Calculated properties

r2SCAN predicts that the Sc-Cu-Zn compound Sc3Cu2Zn4 (C2/m) has a stiffness coefficient c11 of 149 GPa, a stiffness coefficient c12 of 60.4 GPa, a stiffness coefficient c13 of 66.6 GPa, a stiffness coefficient c22 of 192 GPa, a stiffness coefficient c23 of 58.1 GPa and a stiffness coefficient c33 of 137 GPa.
r2SCAN predicts that the Ba-Ga-Sn compound Ba3Ga2Sn7 (P2/m) has a N(EF) including spin-orbit coupling of 0.45 per eV per atom.